Calculated properties

Compound, Space group, System, Theory, Remark, Result
HfSnO4, I-4m2, -0.8% (110) biaxial strain, GGA-PBEsol, -, lowest optical-branch frequency at the BZ center (negative for an imaginary mode) 124.0 1/cm; average lattice thermal conductivity at 300 K 19.07 W m-1 K-1; phonon thermal conductivity perpendicular to the c-axis at 300 K 23.38 W m-1 K-1; lattice contribution to the c-axis thermal conductivity at 300 K 10.44 W m-1 K-1; lattice thermal conductivity (κxx + κyy + κzz)/3 at 300 K with one isotope per element 19.30 W m-1 K-1
Pb2Sn3HgSe6, Cm, same cell size and shape as Pb2Sn3HgS6, r²SCAN, -, lowest optical-branch frequency at the BZ center (negative for an imaginary mode) 27.04 1/cm
ScTiSnN, P-3m1, -, GGA-PBEsol, -, lowest optical-branch frequency at the BZ center (negative for an imaginary mode) 66.31 1/cm; phonon-induced electrical resistivity parallel to the basal plane at 300 K 14.44 μΩ-cm; c-axis electron-phonon resistivity at 300 K 59.30 μΩ-cm; λ 0.275; 300 K electron mean free path 8.713 nm
Ta5Hg, P4/mmm, same cell size and shape as Zr5Hg, HSE, -, lowest optical-branch frequency at the BZ center (negative for an imaginary mode) -27.42 1/cm
ordered W0.5Mo2.5Nb, I4/mmm, -, GGA-PBEsol, -, lowest optical-branch frequency at the BZ center (negative for an imaginary mode) 147.2 1/cm; phonon-induced electrical resistivity parallel to the basal plane at 300 K 4.562 μΩ-cm; c-axis electron-phonon resistivity at 300 K 4.699 μΩ-cm; λ 0.266; 300 K electron mean free path 18.25 nm
SrMg2Ti2O7, Imm2, at 12 GPa, GGA-PBEsol, -, lowest optical-branch frequency at the BZ center (negative for an imaginary mode) -90.48 1/cm; average high-frequency dielectric constant 5.309; direction-averaged n(0) 2.304
NbAuAl, P63/mmc, -, r²SCAN, -, lowest optical-branch frequency at the BZ center (negative for an imaginary mode) 65.02 1/cm
Pt2Cu, I4/mmm, -, MACE-MPA-0 (machine-learned potential), -, lowest optical-branch frequency at the BZ center (negative for an imaginary mode) 86.74 1/cm
SrCoO6I, P312, same cell size and shape as SrRhO6I, HSE, -, lowest optical-branch frequency at the BZ center (negative for an imaginary mode) 113.3 1/cm
stannite Cu2HgSiTe4, I-42m, -0.8% uniaxial strain along [100], PET-OMat-S (machine-learned potential), -, lowest optical-branch frequency at the BZ center (negative for an imaginary mode) 32.05 1/cm
Rb5H4Cl, Immm, -, SevenNet-0 (machine-learned potential), -, lowest optical-branch frequency at the BZ center (negative for an imaginary mode) 31.58 1/cm
ReIr5, Cmmm, +1.5% (001) biaxial strain, PET-OMAD-S (machine-learned potential), -, lowest optical-branch frequency at the BZ center (negative for an imaginary mode) 80.90 1/cm
MgZnSn2As4, I-4, -, PBEsol+D3(BJ), -, lowest optical-branch frequency at the BZ center (negative for an imaginary mode) 52.29 1/cm
V4Nb, R-3m, at 12 GPa, r²SCAN, -, lowest optical-branch frequency at the BZ center (negative for an imaginary mode) 176.8 1/cm
Ba2Ga, I4/mmm, -, GGA-PBEsol, -, lowest optical-branch frequency at the BZ center (negative for an imaginary mode) 63.65 1/cm; phonon-induced electrical resistivity parallel to the basal plane at 300 K 27.49 μΩ-cm; c-axis electron-phonon resistivity at 300 K 82.82 μΩ-cm; λ 0.386; 300 K electron mean free path 6.343 nm
SrP2O6 (strontium metaphosphate), C2/m, -, GGA-PBEsol, doubtful: two programs disagree under PBEsol, lowest optical-branch frequency at the BZ center (negative for an imaginary mode) -168.9 1/cm
In3AlSb2As2, C2, at 2 GPa, r²SCAN, -, lowest optical-branch frequency at the BZ center (negative for an imaginary mode) 48.30 1/cm
InVO4, I41/a, on the lattice of ScVO4, GGA-PBEsol, -, lowest optical-branch frequency at the BZ center (negative for an imaginary mode) 138.4 1/cm; average high-frequency dielectric constant 6.031; direction-averaged n(0) 2.456; refractive index difference ne − no -0.128
WPdPt, Cmcm, +1.2% biaxial strain in the (100) plane, EAM (force field), -, lowest optical-branch frequency at the BZ center (negative for an imaginary mode) 36.21 1/cm
GaAl3N2As2, Cm, -, GGA-PBEsol, -, lowest optical-branch frequency at the BZ center (negative for an imaginary mode) 57.44 1/cm
ordered In0.6Al0.4P0.4As0.6, R3m, "+1% biaxial strain parallel to (0001), zero out-of-plane strain", HSE, -, lowest optical-branch frequency at the BZ center (negative for an imaginary mode) 39.30 1/cm
Rb4AuI3, Cmmm, at 6 GPa, r2SCAN+D4, -, lowest optical-branch frequency at the BZ center (negative for an imaginary mode) -30.76 1/cm; average high-frequency dielectric constant 3.480; direction-averaged n(0) 1.865
SnZnSe2, R3m, -, LDA, -, lowest optical-branch frequency at the BZ center (negative for an imaginary mode) 37.71 1/cm
KNO3 (nitrate of potash), R32, -, vdW-DF-cx, -, lowest optical-branch frequency at the BZ center (negative for an imaginary mode) -77.89 1/cm